According to r2SCAN with HSE06 band edges, a titanium substitutional on silicon in wurtzite SiC (in the growth regime where the defect forms most readily) has a formation energy at the VBM for charge state 0 of 2.31 eV, a formation energy at the VBM for charge state -1 of 5.40 eV and a formation energy at the VBM for charge state -2 of 9.21 eV. According to r2SCAN with HSE06 band edges, a sulfur vacancy in ordered MgSe₀.₂S₀.₈ (I4/mmm, No. 139) (4e site at (0, 0, 0.1), most favorable growth conditions for the defect) (remark: further charges may be stable) has a formation energy at the VBM for charge state +2 of -3.44 eV, a formation energy at the VBM for charge state +1 of -1.21 eV and a formation energy at the VBM for charge state 0 of 1.42 eV. According to r2SCAN with HSE06 band edges, Al on Zn's site in Zn3BeO4 (Pmn21) (site 4b at 0.25 0.33 0.5, in the growth that favours it most) (remark: further charges may be stable) has a formation energy at the VBM for charge state +1 of -2.49 eV and a formation energy at the VBM for charge state 0 of 0.94 eV. According to r2SCAN+rVV10 with HSE06 band edges, an aluminum substitutional on tin in MgCdSn₂As₄ (I-4, No. 82) (Wyckoff position 2b at (0, 0, 0.5), most favourable chemical potential limit for the defect) has a formation energy at the VBM for charge state 0 of 0.92 eV and a formation energy at the VBM for charge state -1 of 0.94 eV. At the r2SCAN with HSE06 band edges level, a hydrogen interstitial defect in zircon-type ZrSiO₄ (in the growth regime where the defect forms most readily) shows a formation energy at the VBM for charge state +1 of -1.88 eV and a formation energy at the VBM for charge state -1 of 7.37 eV. At the r2SCAN with HSE06 band edges level, N vacancy in Ca4PdN2 (Cmcm) (in the growth that favours it most) (remark: further charges may be stable) shows a formation energy at the VBM for charge state +3 of -0.38 eV, a formation energy at the VBM for charge state +2 of -0.65 eV and a formation energy at the VBM for charge state +1 of -0.33 eV. According to r2SCAN with HSE06 band edges, a tantalum substitutional on gallium in GaN (in the growth regime where the defect forms most readily) (remark: further charges may be stable) has a formation energy at the VBM for charge state +2 of -2.53 eV and a formation energy at the VBM for charge state +1 of 0.25 eV. At the r2SCAN+rVV10 with HSE06 band edges level, a strontium vacancy in Sr₄As₂O (I4/mmm, No. 139) (4c site at fractional coordinates (0, 0.5, 0), growth optimized for forming this defect) (remark: further charges may be stable) shows a formation energy at the VBM for charge state -1 of 2.38 eV and a formation energy at the VBM for charge state -2 of 2.80 eV. At the r2SCAN with HSE06 band edges level, Li on Mg's site in Cu2MgSnS4 (I-42m) (in the growth that favours it most) shows a formation energy at the VBM for charge state 0 of 0.80 eV and a formation energy at the VBM for charge state -1 of 0.91 eV. At the r2SCAN with HSE06 band edges level, a strontium vacancy in double perovskite Sr₂InNbO₆ (P2₁/c, No. 14) (in the growth regime where the defect forms most readily) shows a formation energy at the VBM for charge state +2 of 1.96 eV, a formation energy at the VBM for charge state +1 of 2.81 eV, a formation energy at the VBM for charge state -1 of 4.91 eV and a formation energy at the VBM for charge state -2 of 6.21 eV. At the r2SCAN with HSE06 band edges level, Ti vacancy in CaSc2TiO6 (R3) (in the growth that favours it most) shows a formation energy at the VBM for charge state +4 of 2.98 eV, a formation energy at the VBM for charge state +3 of 3.54 eV, a formation energy at the VBM for charge state +1 of 5.49 eV, a formation energy at the VBM for charge state 0 of 6.75 eV, a formation energy at the VBM for charge state -1 of 8.51 eV and a formation energy at the VBM for charge state -2 of 9.97 eV. At the r2SCAN+rVV10 with HSE06 band edges level, In on Cd's site in CaAl2Si2-type BaCd2As2 (P-3m1) (in the growth that favours it most) shows a formation energy at the VBM for charge state +1 of -0.32 eV and a formation energy at the VBM for charge state 0 of 0.66 eV. At the r2SCAN with HSE06 band edges level, a sulfur substitutional on fluorine in Zr(PO₄)F (C2/c, No. 15) (in the growth regime where the defect forms most readily) (remark: further charges may be stable) shows a formation energy at the VBM for charge state +3 of -2.67 eV, a formation energy at the VBM for charge state +2 of -1.24 eV, a formation energy at the VBM for charge state 0 of 2.21 eV and a formation energy at the VBM for charge state -1 of 5.00 eV. At the r2SCAN with HSE06 band edges level, O on Se's site in BiCoSe (P213) (in the growth that favours it most) shows a formation energy at the VBM for charge state +1 of 1.56 eV and a formation energy at the VBM for charge state 0 of 2.12 eV. According to r2SCAN+rVV10 with HSE06 band edges, aluminum on the copper site in CuAlBr₄ (P-42c, No. 112) (equilibrated with the crystal's decomposition phases) (remark: further charges may be stable) has a formation energy at the VBM for charge state +2 of 0.57 eV, a formation energy at the VBM for charge state +1 of 2.19 eV and a formation energy at the VBM for charge state 0 of 3.82 eV. According to r2SCAN with HSE06 band edges, a carbon substitutional on oxygen in Na₃SbO₃ (I-43m, No. 217) (in the growth regime where the defect forms most readily) has a formation energy at the VBM for charge state +2 of 1.39 eV, a formation energy at the VBM for charge state +1 of 2.27 eV, a formation energy at the VBM for charge state 0 of 4.36 eV and a formation energy at the VBM for charge state -1 of 7.39 eV. According to r2SCAN with HSE06 band edges, interstitial H in Ca3SiO (Imma) (in the growth that favours it most) (remark: further charges may be stable) has a formation energy at the VBM for charge state +1 of 0.75 eV and a formation energy at the VBM for charge state -1 of 1.87 eV. At the r2SCAN with HSE06 band edges level, a nitrogen vacancy in Ba₂MgC₆O₆N₆ (R-3, No. 148) (equilibrated with the crystal's decomposition phases) (remark: further charges may be stable) shows a formation energy at the VBM for charge state +1 of -0.56 eV, a formation energy at the VBM for charge state 0 of 2.46 eV and a formation energy at the VBM for charge state -1 of 6.55 eV. According to r2SCAN with HSE06 band edges, a zirconium substitutional in Ge (in the growth regime where the defect forms most readily) (remark: further charges may be stable) has a formation energy at the VBM for charge state -1 of 4.29 eV, a formation energy at the VBM for charge state -2 of 5.20 eV, a formation energy at the VBM for charge state -3 of 6.23 eV and a formation energy at the VBM for charge state -4 of 7.48 eV. According to r2SCAN+rVV10 with HSE06 band edges, a nitrogen substitutional on selenium in CdAlAsSe (R3m, No. 160) (in the growth regime where the defect forms most readily) has a formation energy at the VBM for charge state 0 of 3.58 eV and a formation energy at the VBM for charge state -1 of 3.65 eV. According to r2SCAN with HSE06 band edges, a magnesium vacancy in MgNb₂O₆ (Pbcn, No. 60) (in the growth regime where the defect forms most readily) (remark: further charges may be stable) has a formation energy at the VBM for charge state +3 of 1.04 eV, a formation energy at the VBM for charge state +2 of 1.79 eV, a formation energy at the VBM for charge state +1 of 2.97 eV and a formation energy at the VBM for charge state 0 of 4.39 eV. At the r2SCAN with HSE06 band edges level, C on N's site in CaCuN (P42/mmc) (in the growth that favours it most) shows a formation energy at the VBM for charge state +1 of 2.09 eV and a formation energy at the VBM for charge state -1 of 3.84 eV. At the r2SCAN with HSE06 band edges level, a fluorine substitutional on oxygen in SrY₂O₄ (Cmcm, No. 63) (4c site at fractional coordinates (0, 0.45, 0.25), growth optimized for forming this defect) (remark: further charges may be stable) shows a formation energy at the VBM for charge state +1 of -3.85 eV and a formation energy at the VBM for charge state 0 of 0.81 eV. At the r2SCAN with HSE06 band edges level, N on Ge's site in MgGeN2 (Cm) (site 2a at 0.5 0 0.51, in equilibrium with the phases into which the crystal would decompose) shows a formation energy at the VBM for charge state +1 of 5.65 eV, a formation energy at the VBM for charge state 0 of 6.23 eV, a formation energy at the VBM for charge state -1 of 7.99 eV and a formation energy at the VBM for charge state -2 of 10.97 eV. According to r2SCAN with HSE06 band edges, chlorine on the sulfur site in CdSbS₂Cl (Pnma, No. 62) (4c site at fractional coordinates (0.24, 0.25, 0.33), growth optimized for forming this defect) has a formation energy at the VBM for charge state +1 of -1.00 eV, a formation energy at the VBM for charge state 0 of 1.25 eV and a formation energy at the VBM for charge state -1 of 3.08 eV. According to r2SCAN with HSE06 band edges, Ca vacancy in CaAlSiO4F (C2/c) (in the growth that favours it most) has a formation energy at the VBM for charge state -1 of 4.93 eV and a formation energy at the VBM for charge state -2 of 7.57 eV. At the r2SCAN with HSE06 band edges level, a magnesium substitutional on scandium in Sc₂(SeO₃)₃ (P6₃/m, No. 176) (in the growth regime where the defect forms most readily) (remark: further charges may be stable) shows a formation energy at the VBM for charge state 0 of 1.36 eV and a formation energy at the VBM for charge state -1 of 2.92 eV. At the r2SCAN with HSE06 band edges level, a cobalt substitutional on zinc in ZnO (in the growth regime where the defect forms most readily) (remark: further charges may be stable) shows a formation energy at the VBM for charge state +1 of -1.22 eV and a formation energy at the VBM for charge state 0 of 0.23 eV. According to r2SCAN with HSE06 band edges, germanium on the nitrogen site in β-Ge₃N₄ (6h site at (0.33, 0.3, 0.25), in equilibrium with the host's decomposition products) (remark: further charges may be stable) has a formation energy at the VBM for charge state +1 of 3.57 eV and a formation energy at the VBM for charge state 0 of 4.70 eV. At the r2SCAN with HSE06 band edges level, F on O's site in BaY4Si5O17 (P21/m) (site 4f at 0.36 0.67 0.7, in the growth that favours it most) shows a formation energy at the VBM for charge state +1 of -3.18 eV, a formation energy at the VBM for charge state 0 of 2.64 eV and a formation energy at the VBM for charge state -1 of 6.69 eV. According to r2SCAN with HSE06 band edges, gallium on the calcium site in CaGaO(BO₃) (Ccc2, No. 37) (in the growth regime where the defect forms most readily) has a formation energy at the VBM for charge state +1 of -2.00 eV, a formation energy at the VBM for charge state 0 of 2.47 eV and a formation energy at the VBM for charge state -1 of 6.32 eV. According to r2SCAN with HSE06 band edges, a lithium substitutional on zinc in BaZn₂(AsO₄)₂ (P2₁/c, No. 14) (4e site at (0.43, 0.08, 0.72), most favorable growth conditions for the defect) (remark: further charges may be stable) has a formation energy at the VBM for charge state 0 of 1.57 eV and a formation energy at the VBM for charge state -1 of 3.40 eV.